We ran DFT-HSE06 on HfNi6Sn (P4/mmm) and found that its unit-cell volume (Z = 1) is 100.4 Å³.

When Au3Ag2In (No. 59) is calculated with PET-MAD-S 1.6 (machine-learned potential), the unit-cell volume is 219.3 Å³ and the number of formula units Z is 2.

We ran DFT-PBE on Mg3ReH7 (No. 194) and found that its unit-cell volume (Z = 2) is 220.1 Å³.

We ran DFT-r2SCAN on Na3PO4 (Pmn21) and found that its unit-cell volume (16 atoms) is 215.5 Å³.

When CuZn2AlS4 (No. 82) is calculated with DFT-HSE06, the unit-cell volume (16 atoms) is 308.8 Å³ and the volume per atom is 19.30 Å³.

We ran revPBE on YScAlN3 (No. 107) and found that its unit-cell volume (Z = 2) is 146.4 Å³ and its volume per atom is 12.20 Å³.

When IrCuAl2 (No. 187) is calculated with DFT-HSE06, the unit-cell volume is 55.80 Å³ and the number of atoms in the cell is 4.

When HfSiO4 (No. 65) is calculated with PET-MAD-S 1.6 (machine-learned potential), the unit-cell volume (Z = 2) is 121.2 Å³.

When HfVS4 (No. 10) is calculated with rVV10, the unit-cell volume is 121.5 Å³ and the number of atoms in the cell is 6.

When Hg2Ge2Bi3As (C2) is calculated with r2SCAN+rVV10, the unit-cell volume is 494.1 Å³ and the number of formula units Z is 2.

We ran DFT-PBE on WO3 (No. 57) and found that its unit-cell volume (Z = 4) is 229.6 Å³ and its volume per atom is 14.35 Å³.

We ran DFT-r2SCAN on TiHg (P4/nmm) and found that its unit-cell volume is 150.7 Å³ and its number of formula units Z is 4.